Simulation summary

Compound; Symmetry; Theory; Remark; Result
Co3NiCu2; P4mm; r2SCAN meta-GGA; -; "cell volume 66.25 Å³; number of atoms in the cell 6; volume per atom 11.04 Å³"
BaSrSe2O8; P-3m1; DFT-LDA; -; "cell volume 212.9 Å³; number of formula units Z 1"
Cr2FeCo9N3; P-3m1; DFT (PBEsol); -; "cell volume (15 atoms) 151.4 Å³; volume per atom 10.09 Å³"
Gd3SbO3; C2/m; r2SCAN meta-GGA; -; "cell volume 540.4 Å³; number of atoms in the cell 28"
KNi10Ge5; P4/mmm; r2SCAN meta-GGA; -; "cell volume (Z = 1) 226.2 Å³; volume per atom 14.14 Å³"
ZnCu7; Fm-3m; AM05; -; cell volume (Z = 4) 364.1 Å³
Mn3FeC3; Cmcm; DFT (PBE); -; "cell volume 235.8 Å³; number of atoms in the cell 28; volume per atom 8.420 Å³"
TaNb3Ni2; Fmm2; BEEF-vdW; -; "cell volume 380.2 Å³; number of formula units Z 4; volume per atom 15.84 Å³"
ZrSiN2O; Cm; MACE-MPA-0 (machine-learned potential); -; "cell volume 295.8 Å³; number of atoms in the cell 20; volume per atom 14.79 Å³"
SrLa; P-3m1; DFT (PBEsol); -; "cell volume 168.7 Å³; number of atoms in the cell 4"
Cs3AgTe; P6_3/m; r2SCAN meta-GGA; -; "cell volume 491.9 Å³; number of atoms in the cell 10"
Co4Ag; R-3m; EAM (force field); -; cell volume (hexagonal axes, 15 atoms) 187.6 Å³
Zn2CrGe2; Imm2; DFT (PBEsol); -; cell volume (Z = 2) 161.2 Å³
Cd3Hg3S2Te4; P3m1; r2SCAN meta-GGA; -; "cell volume (12 atoms) 385.3 Å³; volume per atom 32.11 Å³"
Hf2CN; P4/mmm; r2SCAN meta-GGA; -; "cell volume (Z = 1) 47.79 Å³; volume per atom 11.95 Å³"
InAlAsSb; R3m; DFT (PBEsol); -; "cell volume (hexagonal axes) 344.1 Å³; number of formula units Z 3; volume per atom 28.68 Å³"
Y6GeSi2S3; C2/m; r2SCAN meta-GGA; -; "cell volume 563.3 Å³; number of atoms in the cell 24"
tetragonal SiS2; -; rSCAN; -; "cell volume 266.3 Å³; number of formula units Z 4; volume per atom 22.19 Å³"
rocksalt LaTe; Fm-3m; DFT (PBEsol); -; cell volume (8 atoms) 261.0 Å³
Y4C2Te; R-3m; DFT (PBEsol); -; cell volume (hexagonal axes, Z = 3) 468.1 Å³
LiNi3Ti2O9; P1; r2SCAN+U; -; "cell volume 286.5 Å³; number of atoms in the cell 30"
Mg2Al2Se5; P-3m1; rev-vdW-DF2; -; "cell volume (Z = 1) 210.5 Å³; volume per atom 23.39 Å³"
YWTc2; Fm-3m; r2SCAN+rVV10; -; "cell volume (Z = 4) 267.0 Å³; volume per atom 16.69 Å³"
zincblende BeTe; -; r2SCAN+rVV10; -; "cell volume 179.3 Å³; number of formula units Z 4; volume per atom 22.41 Å³"
Fe2CoPd; P4/mmm; DFT (PBEsol); -; "cell volume 48.28 Å³; number of atoms in the cell 4"
In3Ga2PAs4; Imm2; DFT-LDA; -; "cell volume 496.8 Å³; number of formula units Z 2"
RuPdSi; P4/nmm; SevenNet-0 (machine-learned potential); doubtful: it relaxed to a cell whose proportions differ from the given one's by over 8%; cell volume (Z = 2) 87.20 Å³
Er2Os3Ir; P63/mmc; r2SCAN meta-GGA; -; "cell volume 210.7 Å³; number of atoms in the cell 12"
SrCa2LaNi; P4/mmm; SevenNet-l3i5 (machine-learned potential); -; "cell volume 182.3 Å³; number of atoms in the cell 5"
MgCr2O4; Fd-3m; HSEsol; -; "cell volume 563.9 Å³; number of formula units Z 8; volume per atom 10.07 Å³"
MgLu2Zn; P4/mmm; r2SCAN meta-GGA; -; "cell volume 92.70 Å³; number of atoms in the cell 4"
Mg16Sb8N23F; P1; r2SCANh; -; "cell volume 646.6 Å³; number of atoms in the cell 48"